[MACE-MPA-0 (machine-learned potential)] ordered Mg0.5Zn0.5O [No. 166]: unit cell volume (hexagonal axes, 12 atoms) = 118.8 Å³
[r2SCAN+D3(BJ)] WTi2S5Te [P3m1]: unit cell volume = 176.7 Å³, number of formula units Z = 1, volume per atom = 19.63 Å³
[PBEsol] W5Ta2Mo2 [No. 71]: volume of the unit cell (Z = 2) = 288.0 Å³
[GFN1-xTB (tight binding)] Sn7Si [P-43m]: unit cell volume = 259.7 Å³, number of formula units Z = 1, volume per atom = 32.46 Å³